First-principles data

* CsNaPuBr6 [P-31c]: r2SCAN+rVV10 calculated band gap 1.02 eV
* Mo(S<sub>1−x</sub>Te<sub>x</sub>)<sub>2</sub> (x = 0.3635) [R3m, no. 160], configurationally random alloy: HSE06 calculated band gap 1.49 eV
* Cl7 Te1 Tl3 [Cm, no. 8]: r2SCAN+rVV10 calculated band gap 2.48 eV
* Al2 Te3 [P2<sub>1</sub>/c, no. 14]: r2SCAN+D4 calculated band gap 2.05 eV; vs experimental value: Al2 Te3 (phase not stated): band gap 2.5 eV
* Cs1 N1 O2 [P3<sub>1</sub>21, no. 152]: HSE06 calculated band gap 4.35 eV
* KVO<sub>2</sub>(SO<sub>4</sub>)·3H<sub>2</sub>O [P2<sub>1</sub>, no. 4]: HSE06 calculated band gap 4.66 eV
* Br1 Cl4 Rb1 V1 [C2/m, no. 12]: HSE06 calculated band gap 2.42 eV
* Ba8 S15 Sn4 [Pca2<sub>1</sub>, no. 29]: revPBE calculated band gap 2.10 eV; vs experimental value: band gap 2.31 eV (orthorhombic)
* Au4 Cd1 Ge2 S7 [Cc, no. 9]: r²SCAN calculated band gap 1.50 eV
* Na3TlCl6 [C2]: HSE06 calculated band gap 3.71 eV
* Cs1 Na2 Rb1 Te4 Ti1 [P2, no. 3]: r2SCAN+D3(BJ)-ATM calculated band gap 1.52 eV
* F6 Hg1 K3 [P2<sub>1</sub>/c, no. 14]: r²SCAN calculated band gap 0.31 eV
* ordered GaTe<sub>0.25</sub>S<sub>0.75</sub> [P3m1, no. 156]: LDA (remark: doubtful: the gap is so narrow that the bands may be crossed or inverted) calculated band gap 0.05 eV
* Ge2 Ni4 Si2 Ti3 [Immm, no. 71], biaxially strained by -1% in the (001) plane: PBEsol calculated band gap 0.00 eV
* Li1 Mg2 Y1 [P4/mmm, no. 123], periodic 2/2 multilayer: HSE06 calculated band gap 0.00 eV
* In1 Sc1 Sn1 [Cmcm, no. 63]: HSE06 calculated band gap 0.00 eV